Task: estimate the HSE06 result for a missing magnesium atom (v_{Mg}) in magnesium zinc telluride MgZnTe2 (P-4m2).
Answer: trap level Et − Ev (2+/0) 0.40 eV, trap depth Ec − Et (2+/0) 2.15 eV, acceptor ionization energy (0/-) 0.77 eV, trap depth Ec − Et (0/-) 1.78 eV, trap level Et − Ev (-/2-) 0.95 eV and trap depth Ec − Et (-/2-) 1.60 eV

Task: estimate the r2SCAN+rVV10 result for C11H8FN3O (Pc).
Answer: O-site Vzz -15.5 ×10²¹ V/m², EFG asymmetry (O) 0.20, magnitude of the O quadrupole coupling constant 9.57 MHz, highest O NQR frequency 2.85 MHz, F-site Vzz 26.9 ×10²¹ V/m² and EFG asymmetry (F) 0.17

Q: What does LDA give for intermetallic BaCd2 (P6/mmm)?
A: The lowest zone-center optical phonon frequency (negative if imaginary) is 80.18 cm-1.

Task: estimate the r2SCAN+rVV10 result for TeS7Cl2 (Pnma).
Answer: Te-site Vzz 44.4 ×10²¹ V/m² and EFG asymmetry (Te) 0.68